Calculated properties

We ran r2SCAN on a neutral O vacancy (site 2 of 3) in NbTi3O8 (Immm) (36-atom cell) and found that its mean radial displacement of the defect's first coordination shell (positive outward) is 0.335 Å and its largest displacement magnitude among host-lattice atoms is 0.394 Å.

We ran r2SCAN on a Mg_Si⁰ center in MgLaCu2Si2 (C2/m) (periodic cell with 24 atoms) and found that its mean radial displacement of the defect's first coordination shell (positive outward) is 0.145 Å and its largest displacement magnitude among host-lattice atoms is 0.174 Å.

When a V_La⁰ center in LaRuPd2Al4 (R-3m) (periodic cell with 32 atoms) is calculated with r2SCAN, the mean radial displacement of the defect's first coordination shell (positive outward) is -0.109 Å and the largest displacement magnitude among host-lattice atoms is 0.118 Å.

When a neutral Pb vacancy in Zr5Pb3O (P63/mcm) (36-atom cell) is calculated with r2SCAN, the mean radial displacement of the defect's first coordination shell (positive outward) is -0.085 Å and the largest displacement magnitude among host-lattice atoms is 0.182 Å.